When Co7Fe (space group #123) is calculated with DFT-r2SCAN, the elastic constant (C11) is 383 GPa, the elastic constant (C12) is 74.4 GPa, the elastic constant (C13) is 172 GPa, the elastic constant (C33) is 263 GPa, the elastic constant (C44) is 155 GPa and the elastic constant (C66) is 31.8 GPa.
When C12H10Cl3N2Sb (space group #2) is calculated with r2SCAN+rVV10, the elastic constant (C45) is -0.1 GPa, the elastic constant (C46) is 1.2 GPa and the elastic constant (C56) is -0.1 GPa.
When LaYTeSe (space group R3m) is calculated with r2SCAN+rVV10, the elastic constant (C11) is 107 GPa, the elastic constant (C12) is 38.2 GPa, the elastic constant (C13) is 57.2 GPa, the elastic constant (C33) is 123 GPa, the elastic constant (C44) is 53.2 GPa and the elastic constant (C14) is -13.6 GPa.
We ran r2SCAN+U on scheelite-type terbium chromate(V) and found that its elastic constant (C16) is 30.1 GPa.